Simulation summary

Cs2Co2S2Cl in I4/mmm, no. 139 / r²SCAN+rVV10 / volumetric mass density 4.81 g/cm3 / cohesive energy 3.90 eV/atom / electronic density of states at the Fermi level N(EF) 0.344 per eV per atom
K6Ni7F21 in R-3, no. 148 / r²SCAN+U / volumetric mass density 3.94 g/cm3 / signed distance to the hull of all other phases (positive above) 22 meV per atom / electronic density of states at the Fermi level N(EF) 0.14 per eV per atom
Li3CoMnO5 in C2/m, no. 12 / r2SCAN / volumetric mass density 4.42 g/cm3 / signed distance to the hull of all other phases (positive above) 17 meV per atom / cohesive energy 4.73 eV/atom
NaSb2F7 in C2, no. 5 / r2SCAN / volumetric mass density 4.10 g/cm3 / signed distance to the hull of all other phases (positive above) 26 meV per atom / cohesive energy 3.82 eV/atom
Ba2SiO4 (barium orthosilicate) in P-3m1, no. 164 / PBE / volumetric mass density 4.95 g/cm3 / signed distance to the hull of all other phases (positive above) 81 meV per atom / cohesive energy 5.87 eV/atom; vs lab value: Ba2SiO4 (Pnma): density 5.48 g/cm³ (Eu2+-activated phosphor)
BaCo2O4 in Cmce, no. 64 / r²SCAN+U / volumetric mass density 4.83 g/cm3
Re2MnB3 in Cmcm, no. 63 / PBE / volumetric mass density 13.28 g/cm3 / signed distance to the hull of all other phases (positive above) 120 meV per atom / cohesive energy 6.66 eV/atom / electronic density of states at the Fermi level N(EF) 0.44 per eV per atom
Sc2HfZrSb2 in P-4m2, no. 115 / r2SCAN / volumetric mass density 7.25 g/cm3 / cohesive energy 5.00 eV/atom / electronic density of states at the Fermi level N(EF) 0.864 per eV per atom